Simulation summary

According to r2SCAN meta-GGA, CaY2Sc in R3m has an ε″ (interband, 3 eV) of 7.2 and an ε″ (interband, 5 eV) of 3.3.

According to r2SCAN+U, NiRhTaO6 in P42nm (T/K = 600) has a lattice thermal conductivity κL in the a direction of 3.0 W/m·K, a b-axis lattice thermal conductivity of 3.0 W/m·K and a LTC along the c-axis of 3.4 W/m·K.

According to r2SCAN meta-GGA, a nearest-neighbor Ta_{W}–N_{Se} pair in 2H-WSe2 has an acceptor ionization energy (1-/0) of 0.26 eV and a (2-/1-) level relative to the valence band maximum of 0.69 eV.

At the r2SCAN meta-GGA level, HfNi4Ag in F-43m shows a N(EF) of 0.62 per eV per atom.

At the r2SCAN meta-GGA level, Y3AgAl3Sn2 in P-62m shows a N(EF) of 0.38 per eV per atom.

According to r2SCAN+D3(BJ), AlAsSiSe in P3m1 (uniaxial [11-20] strain of +2%, laterally clamped) (remark: without LO-TO splitting) has a top zone-centre optical mode of 499 cm⁻¹.

According to HSE06 hybrid DFT, C_{P} in Ca3Ga2P4 in C2/c (at (0.15, 0.09, 0.94), Wyckoff 8f) has an acceptor ionization energy (1-/0) of 0.01 eV and a (1-/0) level's depth below the conduction band minimum of 1.67 eV.

According to DFT (PBEsol), PbAg2Se2 in I4/mmm has a lowest Γ-point phonon frequency excluding acoustic modes (imaginary reported as negative) of -35.81 cm⁻¹, a strong optical absorption onset E_onset at 10 μm⁻¹ of 0.842 eV, a reflectance at 589 nm of 42.75 %, a refractive index at 589 nm of 3.736, an extinction coefficient at 589 nm of 1.916 and a refractive index at 193 nm of 1.553.

At the r2SCAN meta-GGA level, Mn5Al in P-3m1 shows a maximum magnetic moment on an individual atom of 3.75 μB, a volume magnetization μ0M of 0.48 T, a magnitude of the spin polarisation of the Fermi-level density of states of 8 % and an E(lowest non-FM order) − E(FM) of -173 meV per magnetic atom.

According to HSE12s, Zr2Ge in P4/nmm has a V/N of 20.1 Å³/atom.

At the r2SCAN+rVV10 level, FrCuPuTe3 in Cmcm shows an occupied Te 5s band center relative to the valence band maximum of -10.53 eV, an occupation n_5p per Te atom of 4.5 and an occupied Te 5p band center relative to the valence band maximum of -2.01 eV.

According to r2SCAN+U, FeScF6 in Fm-3m has a Néel point of 7.2 K, a mean-field critical temperature of 9.8 K, a Curie-Weiss temperature θCW of -12 K, an energy width of the spin-wave spectrum of 1.1 meV and a maximum spin wave speed c_max of 0.79 km/s.

At the r2SCAN meta-GGA level, CaNbRh2 in P4/mmm shows a plasma frequency of 3.91 eV, a √⟨v_F²⟩ of 3.64 ×10⁵ m/s, a bulk resistivity × electron mean free path of 13.2 ×10⁻¹⁶ Ω m², a minimum unscreened plasma frequency of 3.29 eV, a maximum plasma frequency of 4.19 eV and a best-axis ρλ of 12.3 ×10⁻¹⁶ Ω m².

At the r2SCAN+rVV10 level, Ca2Sn2As3P (111) in C2 (remark: may be polar) shows a surface energy γ of 0.75 J/m2.

At the r2SCAN meta-GGA level, Cs2Pb(NO3)2Cl2 in I41/amd shows an occupation n_5p per Cs atom of 6.0, an occupied Cs 5p band center relative to the valence band maximum of -6.95 eV, an occupation n_6s per Pb atom of 2.0, an occupied Pb 6s band center relative to the valence band maximum of -6.02 eV, an occupation n_6p per Pb atom of 0.9 and an occupied Pb 6p band center relative to the valence band maximum of -3.30 eV.

At the r2SCAN meta-GGA level, MoCr4 in I4/m shows a calculated VBM–CBM gap of 0.00 eV.